Computed values

DFT-r2SCAN run on Sc8C3O4N (R-3m) finished: average Bader volume per Sc atom = 9.1 Å3, average Bader volume per C atom = 15.8 Å3, average Bader volume per O atom = 13.3 Å3, average Bader volume per N atom = 14.3 Å3
DFT-HSE06 run on monoclinic HfO2 (P21/c), interstitial Li (remark: further charges may be stable) finished: luminescence band width at 300 K for capture of a hole by the defect with charge 0 = 0.61 eV
r²SCAN + spin-orbit coupling run on CdZn2Se3 (Cc), holes finished: highest power factor normalised by the relaxation time at 300 K = 6.9 ×10¹⁰ W/(m K² s), highest power factor normalised by the relaxation time at 600 K = 25 ×10¹⁰ W/(m K² s), highest power factor normalised by the relaxation time at 900 K = 46 ×10¹⁰ W/(m K² s)
DFT-r2SCAN run on CaCuGe2O6 (C2/c) finished: magnetic polarization J = 0.089 T
r²SCAN with HSE06 band edges run on ZrSiO4 (zirconium orthosilicate) (I4_1/amd), gadolinium substituting for zirconium (remark: further charges may be stable; 4f levels left out) finished: (0/-) defect level above the top of the valence band = 0.80 eV, (0/-) defect level below the bottom of the conduction band = 5.64 eV
DFT-r2SCAN run on Sr6InGe2 (Immm) finished: number of electrons outside the atoms per formula unit = 0.63
DFT-r2SCAN run on Li4ZrTiO6 (C2) finished: energy above the hull (EAH) = 22 meV/atom, cohesive energy (E_coh) = 5.70 eV/atom, mass per unit volume = 3.80 g/cm3
DFT-PBEsol run on Sr2CaCoS6 (P21/c), on the lattice of Sr2CaIrS6 finished: magnetic moment = 0.09 μB per atom
DFT-r2SCAN run on BaBiO2Cl (Cmcm) finished: average on-site IFC (Ba) = 96 N/m, average on-site IFC (Bi) = 263 N/m, average on-site IFC (O) = 149 N/m, average on-site IFC (Cl) = 27 N/m
r²SCAN+U run on CaCr2F10 (C2) finished: magnetic moment = 0.00 μB per atom
HSEsol run on FePS3 (iron phosphorus trisulfide) (C2/m) finished: calculated E_gap = 2.41 eV
r²SCAN+U+rVV10 run on Cs2MnAuBr6 (I4/mmm) finished: Br 4p orbital occupancy per atom = 5.6, VBM-referenced center of mass of the occupied Br 4p partial DOS = -2.23 eV
DFT-r2SCAN run on HfZrAs2Te2 (Imm2) finished: L* = 69, CIELAB a* = 2, b* coordinate in CIELAB colour space = -1, CIE 1976 a,b chroma = 3
r²SCAN+rVV10 shifted to the HSE06 gap run on AgSn2BrCl4 (C2/m) finished: static index of refraction (electronic only) = 2.35, high-frequency dielectric constant ε_∞ = 5.55, refractive index n (λ = 589 nm) = 2.49, long-wavelength birefringence = 0.181, birefringence at a wavelength of 589 nm = 0.218, Abbe number = 13
DFT-r2SCAN run on NiPd5Cd2 (I4/mmm) finished: N(E) within ~0.2 eV of E_F = 0.778 states/eV per atom, DOS spin polarization near E_F = -49.93 %, largest single-site spin moment (m_max) = 0.926 μ_B
r²SCAN+rVV10 run on CaTi4Te8 (R-3m) finished: logarithmic volume derivative of the magnetic moment = 0.63, bulk modulus −V(∂P/∂V) = 29.5 GPa
DFT-r2SCAN run on CaLa2Pd4Al3 (P-4m2) finished: calculated E_gap = 0.00 eV
DFT-r2SCAN run on LaSH (P-6m2) finished: ΔH_f = -1.82 eV/atom
DFT-HSE06 run on ordered SnSe1.5S0.5 (P-1) finished: calculated minimum vertical gap between the valence and conduction bands = 1.20 eV, calculated E_g^SOC = 1.07 eV, calculated spin-orbit-corrected direct band-gap energy = 1.12 eV
r²SCAN+rVV10 run on C4H10BN3 (P21/c) finished: average Bader volume per C atom = 9.1 Å3, average Bader volume per H atom = 7.4 Å3, average Bader volume per B atom = 3.2 Å3, average Bader volume per N atom = 12.5 Å3
DFT-r2SCAN run on CsAlSiO4 (Pna2_1) finished: nearest-neighbour Si–O distance = 1.61 Å, nearest-neighbour Al–O distance = 1.73 Å, nearest-neighbour Cs–O distance = 3.11 Å
DFT-r2SCAN run on CoPt3 (I4/mmm) (remark: metallic, and in good metals electrons carry most of the heat) finished: Pugh's ratio B/G = 2.62, longitudinal elastic wave velocity (v_l) = 4.45 km s⁻¹, speed of sound (transverse waves) = 2.24 km s⁻¹, v_m = 2.51 km s⁻¹, Θ_D = 307 K, κ_L,min = 0.84 W/(m·K)
DFT-r2SCAN run on Fe6Ga (R-3m) finished: minimum Fe–Fe interatomic distance = 2.41 Å, nearest-neighbour Fe–Ga distance = 2.51 Å
r²SCAN shifted to the HSE06 gap run on ErPaV2O8 (I-4) finished: ordinary-ray index of refraction at a wavelength of 589 nm = 2.66, refractive index at 589 nm for light polarized along c = 2.78